DFT results

1. MgS8Tm6(100) surface (Fm-3m): RPBE RPBE adsorption energy of H -0.19 eV
2. InPtRuZr (I-4m2): DFT-r2SCAN ε″ (interband, 3 eV) 17, ε″ (interband, 5 eV) 12
3. GdNSn (P4/nmm), external pressure of 0.5 GPa: mBEEF density of states N(E) averaged over approximately EF ± 0.2 eV 0.435 states/eV per atom, spin polarization near the Fermi level 19.91 %, largest atomic spin magnetic moment 6.808 μB
4. CaGa3Y (Cmcm): DFT-r2SCAN closest Ga–Ga contact distance 2.42 Å, Ca–Ga nearest-neighbor distance 3.08 Å, Y–Ga nearest-neighbor distance 3.20 Å
5. Co3Ni4Cu (P4/mmm): DFT-r2SCAN mass density 9.22 g/cc, energy above the lowest-energy combination of other phases 26 meV/atom, cohesive energy (E_coh) 4.58 eV/atom, electronic density of states at the Fermi level N(EF) 0.72 per eV per atom
6. WC-type SeZr: DFT-r2SCAN calculated Eg 0.00 eV
7. AuPd2Sn2 (P3m1): DFT-r2SCAN σ_abs/V for a small spherical nanoparticle in water at λ = 400–700 nm 18 μm²/μm³, σ_abs/V for a small spherical nanoparticle in water at λ = 700–1350 nm 4.4 μm²/μm³
8. Br6Cs4Ge (R-3c): r²SCAN+rVV10 occupied Br 4p band center relative to the valence band maximum -1.55 eV
9. BaMg3N4Ti (Cm), substitutional C impurity at the N site (C_N), 2a site at (0.62, 0, 0.37): r²SCAN with HSE06 band edges no-phonon line energy for electron trapping by the defect in charge state 0 2.07 eV, lattice reorganization energy λ (e⁻ capture, initial q = 0) 0.51 eV, average phonon energy ⟨ħω⟩ for electron trapping at a defect of charge 0 62 meV, lower limit on the Huang–Rhys factor for electron capture by a center of charge 0 8.3, classical barrier for nonradiative electron capture in the 0 charge state 1.18 eV, peak photon energy emitted if electron capture by the 0 charge state is radiative 1.56 eV
10. CuLiO (I4/mmm), substitutional Mg impurity at the Cu site (Mg_Cu): r²SCAN with HSE06 band edges (1+/0) CTL above the VBM 1.83 eV, (1+/0) CTL below the CBM 0.46 eV
11. wurtzite-derived Mg2N3Sb, Sb-on-N antisite (Sb_N), Wyckoff site 8b, x = 0.16, y = 0.17, z = 0.39: r²SCAN with HSE06 band edges (remark: further charges may be stable) no-phonon line energy for electron trapping by the defect in charge state +2 1.47 eV, lattice reorganization energy λ (e⁻ capture, initial q = +2) 1.31 eV, average phonon energy ⟨ħω⟩ for electron trapping at a defect of charge +2 32 meV, lower limit on the Huang–Rhys factor for electron capture by a center of charge +2 41.0, classical barrier for nonradiative electron capture in the +2 charge state 0.00 eV
12. GeH4 (C2/c): evGW@r²SCAN calculated lowest direct bandgap 4.041 eV, median energy of optical transitions 7.872 eV